Calculated properties

Be1 Ge1 P2 [R3m], same cell size and shape as BeGeAs2 by GGA-PBEsol → average DOS within approximately ±0.2 eV of the Fermi level 0.035 states/eV per atom
AlAg [P4/nmm] by r2SCAN meta-GGA → average DOS within approximately ±0.2 eV of the Fermi level 0.364 states/eV per atom, mean Fermi velocity ⟨vF⟩ 9.036 10⁵ m/s
AgCu2Sn [P-6m2] by GGA-PBE → average DOS within approximately ±0.2 eV of the Fermi level 0.424 states/eV per atom, mean Fermi velocity ⟨vF⟩ 9.192 10⁵ m/s
Co3 Si5 Zn1 (11-20) surface [P3m1], d_slab = 7.6 Å by WC → average DOS within approximately ±0.2 eV of the Fermi level 0.547 states/eV per atom
Be [P63/mmc] by GGA-PBEsol → average DOS within approximately ±0.2 eV of the Fermi level 0.056 states/eV per atom, intraband plasma frequency ωp (isotropic average) 5.714 eV, unscreened plasma energy in the basal plane 6.120 eV, intraband plasma energy for polarisation parallel to the c axis 4.800 eV, ρ0λ averaged over transport directions 19.08 10⁻¹⁶ Ω m², (ρλ)_ab 17.00 10⁻¹⁶ Ω m²
B1 N1 [P-6m2] by GFN1-xTB (tight binding) → average DOS within approximately ±0.2 eV of the Fermi level 0.333 states/eV per atom, mean Fermi velocity ⟨vF⟩ 4.935 10⁵ m/s, total energy per atom referenced to the zinc-blende (B3) structure 2488 meV atom⁻¹
Au1 Li2 Sn1 [F-43m], under 16 GPa by GGA-PBEsol → average DOS within approximately ±0.2 eV of the Fermi level 0.215 states/eV per atom, mean Fermi velocity ⟨vF⟩ 11.57 10⁵ m/s, polycrystalline shear modulus in the Voigt-Reuss-Hill approximation 35.64 GPa, Young's modulus (Voigt–Reuss–Hill average) 98.49 GPa, elastic stiffness constant C11 155.8 GPa, elastic stiffness constant C12 130.6 GPa
Ga1 In2 [Fm-3m] by GGA-PBE → average DOS within approximately ±0.2 eV of the Fermi level 0.553 states/eV per atom